First-principles data

| formula | space group | system | experiment | theory | heat of formation [eV per atom] |
|---|---|---|---|---|---|
| orthorhombic InGa3As2Bi2 | Amm2 | - | - | DFT-r2SCAN | -0.2 |
| hexagonal Co2Al5 | P63/mmc | - | formation enthalpy = -70 kcal/mol, or -0.434 eV/atom (298 K) | BEEF-vdW | -0.4 |
| hexagonal AgCu6In | P-6m2 | - | - | DFT-r2SCAN | 0.0 |
| orthorhombic LiLaTe2 | Pmmn | - | - | r²SCAN+rVV10 | -1.6 |
| orthorhombic dilithium metasilicate | Cmc21 | - | formation enthalpy = -1648.1 kJ/mol, or -2.8469 eV/atom (298 K) | HSE06+D3 | -2.7 |
| monoclinic CuTaO3 | C2/m | - | - | r²SCAN+U | -2.4 |
| tetragonal La5Cu2Zn | I4/mcm | - | - | DFT-r2SCAN | -0.1 |
| rhombohedral InP2S6 | R3 | - | - | r²SCAN+rVV10 | -0.3 |
| tetragonal La5PdAg4 | P4/mmm | - | - | DFT-r2SCAN | -0.4 |
| cubic lead nickel tungstate | Fm-3m | - | - | r²SCAN+U | -1.7 |
| rhombohedral PuZrAs2 | R-3m | - | - | DFT-r2SCAN | -1.4 |
| orthorhombic Cs3Cu2I5 | Pnma | - | - | HSE06+D3 | -1.2 |
| tetragonal Ta8N | P42/mnm | - | - | DFT-r2SCAN | -0.3 |
| orthorhombic CaPrGe3 | Cmcm | - | - | DFT-r2SCAN | -0.7 |
| Rb4ZnCdGeSn | Cm | Cm order with 67% unlike pairs | - | DFT-r2SCAN | -0.2 |
| monoclinic KCN5O2 | P21/c | - | - | DFT-PBEsol | -0.2 |